First-principles data

| formula | space group | method | μ_0M [T] | spin polarization P at the Fermi energy [%] |
|---|---|---|---|---|
| NASICON-type SrMo2(PO4)3 | - | DFT (r2SCAN) | 0.23 | 100 |
| La2Zn2In | No. 127 | DFT (r2SCAN) | 0.033 | -12 |